Simulation summary

Task: estimate the DFT-r2SCAN result for MgHf3Mo (P213).
Answer: unit cell volume (Z = 4) 405.0 Å³

Q: What does DFT-HSE06 give for rhombohedral ScNaO<sub>2</sub> (R-3m)?
A: The conventional cell volume (hexagonal axes, 12 atoms) is 170.2 Å³.

Q: What does DFT-r2SCAN give for NaHf5N6 (C2/m)?
A: The cell volume is 278.6 Å³ and the number of atoms in the cell is 24.

Q: What does PBE+D3(BJ) give for HfVPtTe6 (P3m1)?
A: The cell volume V is 234.1 Å³ and the number of atoms in the cell is 9.